Computed values

Task: estimate the MACE-MPA-0 (machine-learned potential) result for In1 N4 Nb3 [Pm-3m].
Answer: unit cell volume (Z = 1) 92.36 Å³

Q: What does GGA-PBE give for Al1 Nb4 Sn2 Zr1 [I4/mcm]?
A: The unit-cell volume (Z = 4) is 613.4 Å³ and the volume per atom is 19.17 Å³.

Q: What does r²SCAN+rVV10 give for At1 H1 Sr1 [P4/nmm]?
A: The unit cell volume is 166.8 Å³, the number of formula units Z is 2 and the volume per atom is 27.80 Å³.

Q: What does GGA-PBEsol give for gamma-TiCu?
A: The volume of the conventional unit cell (Z = 2) is 55.31 Å³ and the volume per atom is 13.83 Å³.

Q: What does r²SCAN+rVV10 give for NbS3-I?
A: The unit cell volume (16 atoms) is 308.2 Å³.

Task: estimate the r²SCAN result for Al1 Cu1 S2 [P-4m2].
Answer: cell volume V 73.28 Å³ and number of atoms in the cell 4

Q: What does GGA-PBE give for Ag2 Mg1 Sn1 [Fm-3m]?
A: The cell volume (16 atoms) is 323.4 Å³.

Q: What does r²SCAN give for Ni1 V1 [Pm-3m]?
A: The cell volume V (2 atoms) is 24.75 Å³.

Task: estimate the HSE06+D3 result for Cd1 Se1 [P6222].
Answer: unit-cell volume 146.9 Å³ and number of formula units Z 3

Task: estimate the r²SCAN+rVV10 result for Fe1 Ga3 O6 [P-6m2].
Answer: cell volume (10 atoms) 102.3 Å³

Q: What does rev-vdW-DF2 give for F1 Li1 [I4/mmm] (remark: doubtful)?
A: The unit cell volume is 85.49 Å³, the number of formula units Z is 4 and the volume per atom is 10.69 Å³.

Q: What does GGA-PBE give for As2 Ca1 Co3 Sm1 [Pmma]?
A: The volume of the conventional unit cell (Z = 2) is 244.9 Å³.

Task: estimate the SevenNet-0 (machine-learned potential) result for Mo2 N1 W1 [P63/mmc].
Answer: conventional cell volume (8 atoms) 106.0 Å³ and volume per atom 13.25 Å³

Task: estimate the LDA result for F1 Pd1 Se2 [C2221].
Answer: unit cell volume (16 atoms) 288.2 Å³ and volume per atom 18.02 Å³

Q: What does r²SCANh give for Ga1 Nb4 S8 [F-43m]?
A: The cell volume is 1003 Å³ and the number of atoms in the cell is 52.

Q: What does EAM (force field) give for Ag1 Al1 Cu1 [I4mm]?
A: The cell volume V is 94.07 Å³, the number of formula units Z is 2 and the volume per atom is 15.68 Å³.

Task: estimate the MACE-MPA-0 (machine-learned potential) result for Au1 Cu1 O2 [R-3m].
Answer: conventional cell volume (hexagonal axes, Z = 3) 175.1 Å³

Q: What does HSE give for Al1 Mo1 Ni1 Ti1 [Cmm2]?
A: The volume of the conventional unit cell is 335.2 Å³ and the number of formula units Z is 6.

Q: What does TPSS give for C15 CaAl2?
A: The unit cell volume (Z = 8) is 507.8 Å³.

Q: What does GGA-PBE give for PbZrO3 [Amm2]?
A: The unit cell volume is 150.0 Å³ and the number of atoms in the cell is 10.

Task: estimate the LDA result for HgZn3S3Se [P3m1].
Answer: cell volume V 167.0 Å³, number of formula units Z 1 and volume per atom 20.87 Å³

Q: What does MACE-MPA-0 (machine-learned potential) give for Al2 C1 Fe6 [P4/mmm]?
A: The volume of the unit cell (Z = 1) is 98.89 Å³.

Task: estimate the HSE result for SrCoF6 [R-3m] (remark: doubtful: the cell isn't fully relaxed).
Answer: volume of the unit cell (hexagonal axes) 309.6 Å³ and number of formula units Z 3

Task: estimate the PET-OMat-S (machine-learned potential) result for Co1 Cr1 P2 [P21/m].
Answer: unit cell volume 94.58 Å³, number of atoms in the cell 8 and volume per atom 11.82 Å³